* InSe (No. 58): r2SCAN meta-GGA unit cell volume 221.4 Å³, number of formula units Z 4, volume per atom 27.68 Å³
* A15 Cr₃Si: r2SCAN meta-GGA unit cell volume (Z = 2) 89.45 Å³, volume per atom 11.18 Å³